Compound; Symmetry; Theory; Result
palladium chromium oxide (PdCrO₄); Cmmm, no. 65; r²SCAN; M_tot per f.u. 0.00 Bohr magnetons
iron hafnium telluride (FeHf₅Te₃); Pnma, no. 62; r²SCAN; total magnetic moment 1.16 μB/formula unit
BiGeOsO₆; P312, no. 149; r²SCAN; magnetic moment per formula unit 0.00 μB
Li2MnSnSe4; I-4; GGA-PBEsol; magnetic moment per formula unit 0.00 μB